First-principles data

We ran r2SCAN with HSE06 band edges on a substitutional Cl impurity at the O site in ilmenite NbLiO3 and found that its spectral width of the emission at T = 300 K (h⁺ capture, initial q = 0) is 0.70 eV.

When Al at an interstitial site in zincblende InP (space group No. 216) is calculated with r2SCAN+rVV10 with HSE06 band edges, the spectral width of the emission at T = 300 K (h⁺ capture, initial q = +2) is 0.24 eV.

When an As-on-Al antisite in ordered In0.25Al0.75As (space group No. 215) is calculated with HSE06, the full width at half maximum of the emission band at 300 K for electron capture at charge +1 is 0.22 eV.

We ran r2SCAN with HSE06 band edges on a substitutional Ti impurity at the Ta site in Ta2MgO6 (space group No. 60) and found that its full width at half maximum of the emission band at 300 K for electron capture at charge 0 is 0.78 eV.

When a native Cl interstitial in PtBaCl6 (space group No. 15) is calculated with r2SCAN+rVV10 with HSE06 band edges, the spectral width of the emission at T = 300 K (h⁺ capture, initial q = -1) is 0.50 eV.

We ran r2SCAN with HSE06 band edges on a F vacancy in BaSiF6 (space group No. 166) and found that its spectral width of the emission at T = 300 K (h⁺ capture, initial q = 0) is 1.06 eV.

When a substitutional Cr impurity at the Bi site in Bi2SrO6 (space group No. 162) is calculated with r2SCAN with HSE06 band edges, the spectral width of the emission at T = 300 K (h⁺ capture, initial q = 0) is 0.49 eV.

We ran HSE06 on a substitutional Gd impurity at the Ta site in B-Ta2O5 (remark: further charges may be stable) and found that its full width at half maximum of the emission band at 300 K for electron capture at charge -1 is 0.78 eV.

We ran r2SCAN+rVV10 with HSE06 band edges on a substitutional C impurity at the P site in SnNa2K3P3 (space group No. 64) (site (0, 0.2, 0.41), multiplicity 8, Wyckoff letter f) and found that its spectral width of the emission at T = 300 K (h⁺ capture, initial q = -1) is 0.35 eV.

We ran r2SCAN with HSE06 band edges on a S vacancy in AlZnLa3S7 (space group No. 173) (6c site (0.1, 0.58, 0.27)) (remark: further charges may be stable) and found that its spectral width of the emission at T = 300 K (h⁺ capture, initial q = 0) is 0.51 eV.

We ran r2SCAN+rVV10 with HSE06 band edges on Te on Zn's site in MgZnTe2 (space group P-4m2) (remark: further charges may be stable) and found that its spectral width of the emission at T = 300 K (h⁺ capture, initial q = -2) is 0.31 eV.

We ran r2SCAN with HSE06 band edges on Fe on Mg's site in Ba2MgGa2P4 (space group C2/m) and found that its full width at half maximum of the emission band at 300 K for electron capture at charge +3 is 0.31 eV.

We ran r2SCAN with HSE06 band edges on S on O's site in YP5O14 (space group C2/c) (site 8f at 0.08 0.07 0.09) (remark: further charges may be stable) and found that its full width at half maximum of the emission band at 300 K for electron capture at charge +1 is 0.81 eV.

When a substitutional Co impurity at the Nb site in Nb3AgO8 (space group No. 72) (Wyckoff 8j, x = 0.24, y = 0.23, z = 0) is calculated with r2SCAN with HSE06 band edges (remark: further charges may be stable), the full width at half maximum of the emission band at 300 K for electron capture at charge -1 is 0.50 eV.

We ran r2SCAN with HSE06 band edges on a substitutional Zr impurity at the Lu site in ScLu3O6 (space group No. 148) and found that its spectral width of the emission at T = 300 K (h⁺ capture, initial q = 0) is 0.64 eV.

When a substitutional Nb impurity at the Zr site in ordered Hf0.875Zr0.125O2 (space group No. 2) is calculated with r2SCAN with HSE06 band edges, the spectral width of the emission at T = 300 K (h⁺ capture, initial q = 0) is 0.60 eV.

When interstitial O in β-Li3PO4 (space group Pmn21) is calculated with r2SCAN with HSE06 band edges, the spectral width of the emission at T = 300 K (h⁺ capture, initial q = -1) is 0.97 eV.

We ran r2SCAN+rVV10 with HSE06 band edges on Mn on Mg's site in Mg2TeS (space group P3m1) (site 1b at 1/3 2/3 0.44) and found that its full width at half maximum of the emission band at 300 K for electron capture at charge +1 is 0.28 eV.

When a native S interstitial in As2SeS2 (space group No. 14) is calculated with r2SCAN+rVV10 with HSE06 band edges, the full width at half maximum of the emission band at 300 K for electron capture at charge +1 is 0.27 eV.

When a substitutional Ni impurity at the Ge site in K2NiF4-type Ca2GeO4 is calculated with r2SCAN with HSE06 band edges (remark: further charges may be stable), the spectral width of the emission at T = 300 K (h⁺ capture, initial q = -2) is 0.71 eV.

When a substitutional Al impurity at the Sn site in ordered Sn0.25Ge0.75O2 (space group No. 71) is calculated with DD-RSH-CAM (remark: further charges may be stable), the full width at half maximum of the emission band at 300 K for electron capture at charge 0 is 0.81 eV.

We ran r2SCAN+rVV10 with HSE06 band edges on a substitutional As impurity at the S site in Ba2P2S6 (space group No. 14) (Wyckoff position 4e at (0.31, 0.53, 0.25)) and found that its full width at half maximum of the emission band at 300 K for electron capture at charge 0 is 0.39 eV.

When interstitial Cu in Cu2MgO4 (space group I41/a) is calculated with r2SCAN with HSE06 band edges (remark: further charges may be stable), the spectral width of the emission at T = 300 K (h⁺ capture, initial q = +1) is 0.27 eV.

We ran HSE06 on interstitial Pd in wurtzite GaN (space group P63mc) (remark: further charges may be stable) and found that its full width at half maximum of the emission band at 300 K for electron capture at charge +1 is 0.59 eV.